Simulation summary

Crystal  Functional  Shortest distance across [Å]  Interface dipole [eV]
NiSi(011)/AlGaN2(010) [wurtzite (10-10)] stack  r2SCAN+rVV10  1.78  0.64